{"compound": "monoclinic HgSbI", "space_group": "C2/m, monoclinic", "method": "r2SCAN+rVV10", "electron effective mass along a direction 7° from [001] [mₑ]": 0.21, "electron effective mass along b [mₑ]": 0.42, "effective electron mass at 7° to the a* axis [mₑ]": 3.7}